## jeppeite (potassium hexatitanate)
HSE06 hybrid DFT results
HSE06 lattice thermal conductivity in the a direction at room temperature from the phonon BTE: 2.56 W m-1 K-1
b-axis lattice thermal conductivity at room temperature (HSE06, phonon BTE): 5.36 W m-1 K-1
lattice part of the thermal conductivity parallel to c at room temperature (Boltzmann transport theory, HSE06 hybrid DFT): 3.92 W m-1 K-1
Λ at κ_cum/κ_L = 0.5 (HSE06 phonon BTE, 300 K): 17.8 nm
isotopically pure mean κ_L at room temperature (HSE06, BTE): 4.02 W m-1 K-1
four-phonon scattering fraction for heat-carrying phonons at room temperature (BTE, HSE06): 7.0 %
experiment: thermal conductivity 3.52 W/(m K) (ceramic, 300 K, 2.2% porosity)